Computed values

According to r2SCAN+DMFT at 600 K with a fixed double counting, NiCo2S6 (Pbca) (double counting: fixed, bands: r2scan, kelvin: 600) has a magnetic-ion contribution to the states at the poorer edge of the DMFT gap (0 if there is no gap or a wide band sets it) of 0.00 % and an electronic heat capacity coefficient by DMFT of 36 mJ/(mol K²). According to r2SCAN+DMFT at 600 K with a fixed double counting, HfTiSb (Pnma) has a magnetic-ion contribution to the states at the poorer edge of the DMFT gap (0 if there is no gap or a wide band sets it) of 0.00 % and an electronic heat capacity coefficient by DMFT of 7.02 mJ/(mol K²). According to PBEsol+DMFT at 600 K with a fixed double counting, Y3Fe4B4H2 (I4/mmm) (double counting: fixed, bands: pbesol, kelvin: 600) has a magnetic-ion contribution to the states at the poorer edge of the DMFT gap (0 if there is no gap or a wide band sets it) of 0.00 % and an electronic heat capacity coefficient by DMFT of 62 mJ/(mol K²). At the PBEsol+DMFT at 600 K with a fixed double counting level, Ti2CuIn (I4/mmm) shows a magnetic-ion contribution to the states at the poorer edge of the DMFT gap (0 if there is no gap or a wide band sets it) of 0.00 % and an electronic heat capacity coefficient by DMFT of 14.56 mJ/(mol K²). According to r2SCAN+DMFT at 600 K with a fixed double counting, Ti5NiSb3 (P63/mcm) has a magnetic-ion contribution to the states at the poorer edge of the DMFT gap (0 if there is no gap or a wide band sets it) of 0.00 % and an electronic heat capacity coefficient by DMFT of 18.99 mJ/(mol K²). At the r2SCAN+DMFT at 600 K with a fixed double counting level, TiSn2 (Fddd) shows a magnetic-ion contribution to the states at the poorer edge of the DMFT gap (0 if there is no gap or a wide band sets it) of 0.00 % and an electronic heat capacity coefficient by DMFT of 5.643 mJ/(mol K²). At the PBEsol+DMFT at 600 K with a fixed double counting level, HfNiSi (Pnma) (double counting: fixed, bands: pbesol, kelvin: 600) shows a magnetic-ion contribution to the states at the poorer edge of the DMFT gap (0 if there is no gap or a wide band sets it) of 0.00 % and an electronic heat capacity coefficient by DMFT of 1.2 mJ/(mol K²). At the r2SCAN+DMFT at 600 K with a fixed double counting level, Cr3Co2SiC (Fd-3m) (double counting: fixed, bands: r2scan, kelvin: 600) shows a magnetic-ion contribution to the states at the poorer edge of the DMFT gap (0 if there is no gap or a wide band sets it) of 0.00 % and an electronic heat capacity coefficient by DMFT of 35 mJ/(mol K²). At the PBEsol+DMFT at 600 K with a fixed double counting level, TiSb2 (I4/mcm) shows a magnetic-ion contribution to the states at the poorer edge of the DMFT gap (0 if there is no gap or a wide band sets it) of 0.00 % and an electronic heat capacity coefficient by DMFT of 1.92 mJ/(mol K²). According to PBEsol+DMFT at 600 K with a fixed double counting, Hf2NiAs (P21/m) has a magnetic-ion contribution to the states at the poorer edge of the DMFT gap (0 if there is no gap or a wide band sets it) of 0.00 % and an electronic heat capacity coefficient by DMFT of 6.48 mJ/(mol K²). At the PBEsol+DMFT at 600 K with a fixed double counting level, Zr2Nb2C3 (C2/m) shows a magnetic-ion contribution to the states at the poorer edge of the DMFT gap (0 if there is no gap or a wide band sets it) of 0.00 % and an electronic heat capacity coefficient by DMFT of 5.6 mJ/(mol K²). According to r2SCAN+DMFT at 600 K with a fixed double counting, FeB3 (C2/m) has a magnetic-ion contribution to the states at the poorer edge of the DMFT gap (0 if there is no gap or a wide band sets it) of 0.00 % and an electronic heat capacity coefficient by DMFT of 10.4 mJ/(mol K²). At the PBEsol+DMFT at 600 K with a fixed double counting level, Ti4Mn3Al (P4/mmm) (double counting: fixed, bands: pbesol, kelvin: 600) shows a magnetic-ion contribution to the states at the poorer edge of the DMFT gap (0 if there is no gap or a wide band sets it) of 0.00 % and an electronic heat capacity coefficient by DMFT of 26.4 mJ/(mol K²). At the r2SCAN+DMFT at 600 K with a fixed double counting level, Ti10Al3Sb3 (P-62m) shows a magnetic-ion contribution to the states at the poorer edge of the DMFT gap (0 if there is no gap or a wide band sets it) of 0.00 % and an electronic heat capacity coefficient by DMFT of 30.98 mJ/(mol K²). At the r2SCAN+DMFT at 600 K with a fixed double counting level, Ta2Cr2C3 (R-3m) (double counting: fixed, bands: r2scan, kelvin: 600) shows a magnetic-ion contribution to the states at the poorer edge of the DMFT gap (0 if there is no gap or a wide band sets it) of 0.00 % and an electronic heat capacity coefficient by DMFT of 13.3 mJ/(mol K²). According to PBEsol+DMFT at 600 K with a fixed double counting, V4PtGa3 (P-4m2) (double counting: fixed, bands: pbesol, kelvin: 600) has a magnetic-ion contribution to the states at the poorer edge of the DMFT gap (0 if there is no gap or a wide band sets it) of 0.00 % and an electronic heat capacity coefficient by DMFT of 26.4 mJ/(mol K²). According to PBEsol+DMFT at 600 K with a fixed double counting, V8Co (R-3) (double counting: fixed, bands: pbesol, kelvin: 600) has a magnetic-ion contribution to the states at the poorer edge of the DMFT gap (0 if there is no gap or a wide band sets it) of 0.00 % and an electronic heat capacity coefficient by DMFT of 30.78 mJ/(mol K²). According to PBEsol+DMFT at 600 K with a fixed double counting, Sc3Co2 (R-3) (double counting: fixed, bands: pbesol, kelvin: 600) has a magnetic-ion contribution to the states at the poorer edge of the DMFT gap (0 if there is no gap or a wide band sets it) of 0.00 % and an electronic heat capacity coefficient by DMFT of 9.20 mJ/(mol K²). According to PBEsol+DMFT at 600 K with a fixed double counting, Co2Al3 (I4/mmm) has a magnetic-ion contribution to the states at the poorer edge of the DMFT gap (0 if there is no gap or a wide band sets it) of 0.00 % and an electronic heat capacity coefficient by DMFT of 20.10 mJ/(mol K²). According to r2SCAN+DMFT at 600 K with a fixed double counting, Ti2CuSi4 (Cmcm) has a magnetic-ion contribution to the states at the poorer edge of the DMFT gap (0 if there is no gap or a wide band sets it) of 0.00 % and an electronic heat capacity coefficient by DMFT of 4.97 mJ/(mol K²). At the r2SCAN+DMFT at 600 K with a fixed double counting level, Ti2Nb2C3 (C2/m) shows a magnetic-ion contribution to the states at the poorer edge of the DMFT gap (0 if there is no gap or a wide band sets it) of 0.00 % and an electronic heat capacity coefficient by DMFT of 5.46 mJ/(mol K²). At the r2SCAN+DMFT at 600 K with a fixed double counting level, La8CoNi2 (C2/m) shows a magnetic-ion contribution to the states at the poorer edge of the DMFT gap (0 if there is no gap or a wide band sets it) of 0.00 % and an electronic heat capacity coefficient by DMFT of 21.2 mJ/(mol K²). According to r2SCAN+DMFT at 600 K with a fixed double counting, Co2BeSi (Fm-3m) (double counting: fixed, bands: r2scan, kelvin: 600) has a magnetic-ion contribution to the states at the poorer edge of the DMFT gap (0 if there is no gap or a wide band sets it) of 0.00 % and an electronic heat capacity coefficient by DMFT of 3.6 mJ/(mol K²). According to PBEsol+DMFT at 600 K with a fixed double counting, Ti3MnFe2N (Fd-3m) (double counting: fixed, bands: pbesol, kelvin: 600) has a magnetic-ion contribution to the states at the poorer edge of the DMFT gap (0 if there is no gap or a wide band sets it) of 0.00 % and an electronic heat capacity coefficient by DMFT of 50.4 mJ/(mol K²). At the PBEsol+DMFT at 600 K with a fixed double counting level, Fe2Al9 (P21/c) shows a magnetic-ion contribution to the states at the poorer edge of the DMFT gap (0 if there is no gap or a wide band sets it) of 0.00 % and an electronic heat capacity coefficient by DMFT of 17.1 mJ/(mol K²). At the PBEsol+DMFT at 600 K with a fixed double counting level, Co2CuAl3 (P4/mmm) (double counting: fixed, bands: pbesol, kelvin: 600) shows a magnetic-ion contribution to the states at the poorer edge of the DMFT gap (0 if there is no gap or a wide band sets it) of 0.00 % and an electronic heat capacity coefficient by DMFT of 8.4 mJ/(mol K²). According to PBEsol+DMFT at 600 K with a fixed double counting, NbCoB2 (Pnma) has a magnetic-ion contribution to the states at the poorer edge of the DMFT gap (0 if there is no gap or a wide band sets it) of 0.00 % and an electronic heat capacity coefficient by DMFT of 9.32 mJ/(mol K²). According to r2SCAN+DMFT at 600 K with a fixed double counting, Fe3Al8 (C2/c) has a magnetic-ion contribution to the states at the poorer edge of the DMFT gap (0 if there is no gap or a wide band sets it) of 0.00 % and an electronic heat capacity coefficient by DMFT of 8 mJ/(mol K²). At the r2SCAN+DMFT at 600 K with a fixed double counting level, LaNi2Al3 (P6/mmm) (double counting: fixed, bands: r2scan, kelvin: 600) shows a magnetic-ion contribution to the states at the poorer edge of the DMFT gap (0 if there is no gap or a wide band sets it) of 0.00 % and an electronic heat capacity coefficient by DMFT of 8.88 mJ/(mol K²). At the PBEsol+DMFT at 600 K with a fixed double counting level, BaNi2Sb4 (Fddd) shows a magnetic-ion contribution to the states at the poorer edge of the DMFT gap (0 if there is no gap or a wide band sets it) of 0.00 % and an electronic heat capacity coefficient by DMFT of 10.15 mJ/(mol K²). According to PBEsol+DMFT at 600 K with a fixed double counting, ZrTi2Ge (Cmcm) has a magnetic-ion contribution to the states at the poorer edge of the DMFT gap (0 if there is no gap or a wide band sets it) of 0.00 % and an electronic heat capacity coefficient by DMFT of 9.48 mJ/(mol K²). According to PBEsol+DMFT at 600 K with a fixed double counting, Sr3Ni4Zn4 (Immm) (double counting: fixed, bands: pbesol, kelvin: 600) has a magnetic-ion contribution to the states at the poorer edge of the DMFT gap (0 if there is no gap or a wide band sets it) of 0.00 % and an electronic heat capacity coefficient by DMFT of 16.1 mJ/(mol K²).